Calculated properties

## Hg3Mg5 (space group P6_3/mcm)
PET-MAD corrected by r²SCAN, by thermodynamic integration results
enthalpy of fusion from a DFT-corrected potential: 75.2 kJ/mol
relative volume change upon melting from a DFT-corrected interatomic potential: 4.0 %
melting point: 788 K
experiment: melting point 562 °C